First-principles data

compound; space group; case; functional; remark; result
Ti2NbSiC4; P3m1; -; MACE-MPA-0 (machine-learned potential); without LO-TO splitting; highest zone-center phonon frequency 574 cm⁻¹
LiH3O2; C2/m; P substituting for O (3-fold site), 1 in 16; mBEEF; -; "net spin moment of the cell 1 μB; largest spin moment on one atom 0.381 μB"
Hf2LiS4; Fd-3m; -; r2SCAN+rVV10; -; formation energy -1.77 eV per atom
PtNiCo2N; P4/mmm; -; r2SCAN; -; "permittivity at 633 nm (ε1) -2.0; permittivity at 633 nm (ε2) 25"
Ca2HfTiO6; P21/c; -; r2SCAN; -; "field gradient Vzz (Ca) -2.26 ×10²¹ V/m²; field gradient's asymmetry (Ca) 0.08; quadrupole coupling size (Ca) 2.23 MHz; highest NQR line (Ca) 0.477 MHz; field gradient Vzz (Hf) 3.83 ×10²¹ V/m²; field gradient's asymmetry (Hf) 0.94"
Sn3AlPd12; P4/mmm; -; r2SCAN; -; "plasma frequency 3.05 eV; rms Fermi velocity 3.06 ×10⁵ m/s; resistivity times mean free path 19.5 ×10⁻¹⁶ Ω m²; lowest plasma frequency 2.74 eV; highest plasma frequency 3.20 eV; resistivity times mean free path along best axis 18.5 ×10⁻¹⁶ Ω m²"
InLa3Tl4S8; R-3m; -; r2SCAN+rVV10; -; "mean Bader charge (Tl) 0.60 e; mean Bader charge (La) 1.90 e; mean Bader charge (In) 1.42 e; mean Bader charge (S) -1.19 e"
I-42d AgAlSe2(101) on Ia-3d Gd3Ga5O12(110); -; -; r2SCAN+rVV10; -; "work of separation 1.69 J/m²; shortest distance across 1.75 Å; interface dipole 2.24 eV"
Sc5As4Te; Immm; -; r2SCAN; -; "mean on site force constant (Sc) 108 N/m; mean on site force constant (As) 133 N/m; mean on site force constant (Te) 136 N/m"
SnGeCl4; C2/m; -; r2SCAN+rVV10; -; volume 27.3 Å³ per atom
amorphous Si67N33 at 2.723 g/cm³; -; -; r2SCAN+rVV10; a learned potential made the glass; "harmonic heat capacity (500 K) 0.894 J/(g K); harmonic heat capacity (600 K) 0.938 J/(g K)"
BiInY; I4/mmm; -; r2SCAN+rVV10; -; calculated band gap with spin-orbit coupling 0.00 eV